DFT results

Crystal	Space group	System	Method	Calculated band gap [eV]	measured
ZrAgGa2	P4/mmm	biaxial ε∥ = +1.5%, (001) plane	LDA	0.00	-
TaWRu4Pt2	I4/mmm	-	HSE	0.00	-
CaMgAuAl	Cmc21	-	HSE	0.00	-
Ga2Al4O9	C2/m	-	an optimally tuned hybrid with spin-orbit coupling	7.02	-
Mg2Zr4Ti	Cmmm	-	r²SCAN	0.00	-
GdRhSi	Pnma	(110) surface, 3.7 Å film	HISS	0.00	-
cubic cadmium monosulfide	F-43m	-	HSE	1.80	band gap = 2.4 eV (zincblende, 300 K, direct)
CaPd5Si	P4/mmm	-	HSE12s	0.00	-